Calculated properties

* rhombohedral Ba2AuAl6Si4 [R-3m]: DFT-r2SCAN unit cell volume (hexagonal axes) 889.2 Å³, number of formula units Z 3, volume per atom 22.80 Å³
* Be3La2P4 [P-6m2]: r²SCAN+D3(BJ) unit cell volume 198.2 Å³, number of formula units Z 1
* GeBiSbSe4 [R3m]: r²SCAN+rVV10 unit cell volume (hexagonal axes) 558.2 Å³, number of formula units Z 3
* monoclinic LuTaO4 [P2_1]: DFT-PBE unit cell volume (12 atoms) 142.8 Å³
* tetragonal Zr2AuAl2 [P4/mbm]: DFT-r2SCAN unit cell volume (Z = 2) 187.9 Å³
* tetragonal LaSbO4 [I4_1/a]: DFT-HSE06 unit cell volume 343.2 Å³, number of formula units Z 4
* SmPd2Al3 [P6/mmm]: HSE06+D3 unit cell volume 101.9 Å³, number of atoms in the cell 6, volume per atom 16.99 Å³
* rhombohedral YbMg4S5 [R-3m]: DFT-r2SCAN unit cell volume (hexagonal axes, 30 atoms) 555.3 Å³, volume per atom 18.51 Å³
* rhombohedral Ca2Pd3Au [R-3m]: DFT-r2SCAN unit cell volume (hexagonal axes, 18 atoms) 348.3 Å³, volume per atom 19.35 Å³
* rhombohedral IrCo6 [R-3m]: DFT-r2SCAN unit cell volume (hexagonal axes) 243.9 Å³, number of formula units Z 3
* half-Heusler HfIrAs: optB88-vdW unit cell volume (Z = 4) 233.3 Å³
* AuCu3-type TmIn3: r²SCAN+D3 unit cell volume 93.84 Å³, number of atoms in the cell 4
* orthorhombic Pa2Mo2O11 [Cmm2]: DFT-r2SCAN unit cell volume 584.7 Å³, number of formula units Z 2
* InAl4N2P3 [Cm]: DFT-r2SCAN unit cell volume (20 atoms) 344.2 Å³
* tetragonal PbTiO3: AM05 (remark: doubtful: it relaxed to a cell whose proportions differ from the given one's by over 8%) unit cell volume (5 atoms) 66.10 Å³
* LuSc3Sb4 [Pm-3m]: DFT-r2SCAN unit cell volume 209.9 Å³, number of formula units Z 1
* triclinic Na2Te4O9 [P-1]: DFT-r2SCAN unit cell volume (Z = 2) 466.5 Å³, volume per atom 15.55 Å³
* orthorhombic In2SnSe [Pmn2_1]: DFT-PBEsol unit cell volume 260.0 Å³, number of atoms in the cell 8
* monoclinic BiSbSeTe2 [P2_1/m]: SevenNet-0+D3(BJ) (machine-learned potential) unit cell volume (Z = 2) 308.7 Å³, volume per atom 30.87 Å³
* monoclinic Bi3AsSeTe5 [Cm]: DFT (LDA) unit cell volume 598.8 Å³, number of atoms in the cell 20
* orthorhombic CaNiAl4 [Cmcm]: DFT-r2SCAN unit cell volume (24 atoms) 418.3 Å³
* tetragonal Au8Sn [I4/mmm]: vdW-DF2 unit cell volume 388.7 Å³, number of formula units Z 2
* trigonal MgCd4ZnS6 [P3m1]: DFT-r2SCAN unit cell volume 287.7 Å³, number of atoms in the cell 12
* tetragonal BaMgI4 [I-4]: r²SCAN+rVV10 unit cell volume 506.3 Å³, number of formula units Z 2
* cubic Sn3N4 [I-43d]: DFT-PBEsol unit cell volume (Z = 4) 409.4 Å³
* VMoP2 [P-3m1]: DFT-r2SCAN unit cell volume (Z = 1) 55.21 Å³
* cubic BeLa3PS4 [P-43m]: DFT-PBEsol unit cell volume (Z = 1) 224.1 Å³, volume per atom 24.90 Å³
* tetragonal Ca3NbAu4 [P4/mmm]: DFT-HSE06 unit cell volume 176.7 Å³, number of formula units Z 1
* rocksalt ZnO: DFT-PBE unit cell volume (Z = 4) 81.66 Å³, volume per atom 10.21 Å³
* orthorhombic V3AsN [Cmcm]: DFT-PBEsol unit cell volume (Z = 4) 231.4 Å³
* triclinic Rb8Ge4Sb4O3S13I4 [P1]: r²SCAN+rVV10 unit cell volume (36 atoms) 1081 Å³, volume per atom 30.03 Å³
* rutile PtO2 [P4_2/mnm]: DFT-r2SCAN unit cell volume 66.00 Å³, number of formula units Z 2